DFT results

Task: estimate the LDA result for Cu2SnTe3 (Imm2, #44).
Answer: cell volume V 330.3 Å³ and number of atoms in the cell 12

Task: estimate the AM05 result for 3C-Ag.
Answer: cell volume V 67.30 Å³ and number of atoms in the cell 4

Q: What does HSEsol give for Cl5Ta (C2/m, #12)?
A: The cell volume V is 2173 Å³ and the number of formula units Z is 12.

Task: estimate the optB88-vdW result for CoNiSi4 (P4/mmm).
Answer: cell volume V 80.03 Å³ and number of atoms in the cell 6

Task: estimate the r2SCAN result for Y2Sc4Al3InN10 (C2/m).
Answer: cell volume V (40 atoms) 452.6 Å³

Task: estimate the PBEsol result for C2ScTe2Y3 (P3m1, #156).
Answer: cell volume V (8 atoms) 164.7 Å³

Q: What does r2SCAN give for LaTe3Y (Pnma, #62)?
A: The cell volume V (20 atoms) is 651.4 Å³.

Q: What does r2SCAN give for PPd5Sn (P4/mmm, #123)?
A: The cell volume V (7 atoms) is 109.2 Å³.

Task: estimate the LDA result for AsBiSTe2 (R3m, #160).
Answer: cell volume V (hexagonal axes, 15 atoms) 397.2 Å³ and volume per atom 26.48 Å³

Task: estimate the AM05 result for Nb2O6Pb (C2/m, #12).
Answer: cell volume V (18 atoms) 268.4 Å³ and volume per atom 14.91 Å³

Task: estimate the MACE-MPA-0 (machine-learned potential) result for Hg3S2Se (R3m, #160).
Answer: cell volume V (hexagonal axes, 18 atoms) 511.3 Å³

Q: What does PBE give for IrRh2 (P-3m1)?
A: The cell volume V (Z = 1) is 42.71 Å³ and the volume per atom is 14.24 Å³.